| Crystal | Symmetry | Method | Result |
|---|---|---|---|
| ZnPd9Mo2 | P4/mmm, tetragonal | r²SCAN + SOC | μ_orb of Mo (spins ∥ c) -0.034 μ_B |
| CrAgO2F2 | P2_1/m, monoclinic | r²SCAN + SOC | orbital magnetic moment of silver with spins along [0.56 0.01 1] 0.009 μ_B; orbital magnetic moment of chromium with spins along [0.56 0.01 1] -0.028 μ_B; orbital magnetic moment of silver with spins along [1 −0.01 −0.15] 0.029 μ_B; orbital magnetic moment of chromium with spins along [1 −0.01 −0.15] -0.012 μ_B |
| VMn6Al5 | Immm | r²SCAN + SOC | V orbital magnetic moment (spin quantization axis along b) -0.021 μ_B; μ_orb of V (spins ∥ a) -0.020 μ_B |
| FeCrNb | Imma, orthorhombic | r²SCAN + SOC | Nb orbital magnetic moment (spin quantization axis along b) 0.001 μ_B; Cr orbital magnetic moment (spin quantization axis along b) -0.012 μ_B |
| Al2MnNb6 | P-62m, hexagonal | r²SCAN + SOC | μ_orb of Mn (spins ∥ a) 0.002 μ_B |
| SrMg2CoGa | P4/mmm | r²SCAN + SOC | μ_orb of Co (spins ∥ c) 0.047 μ_B |
| NiFeMn2 | I-4m2, tetragonal | r²SCAN + SOC | μ_orb of Ni (spins ∥ c) 0.029 μ_B; μ_orb of Ni (spins ∥ a) 0.034 μ_B |
| AuPd2Co | P4/mmm, tetragonal | r²SCAN + SOC | μ_orb of Co (spins ∥ c) 0.113 μ_B; μ_orb of Pd (spins ∥ c) 0.024 μ_B; μ_orb of Co (spins ∥ a) 0.095 μ_B; μ_orb of Pd (spins ∥ a) 0.018 μ_B |
| TiNiSi-type CoMnGe | - | r²SCAN + SOC | Co orbital magnetic moment (spin quantization axis along b) 0.029 μ_B; μ_orb of Co (spins ∥ a) 0.021 μ_B |
| Fe7Co | Im-3m | r²SCAN + SOC | μ_orb of Co (spins ∥ a) 0.067 μ_B |
| AlCrIr2 | I4/mmm, tetragonal | r²SCAN + SOC | μ_orb of Cr (spins ∥ a) 0.065 μ_B |
| Fe2CeBa3O8 | P-3m1, trigonal | r²SCAN + SOC | μ_orb of Ce (spins ∥ a) -0.005 μ_B |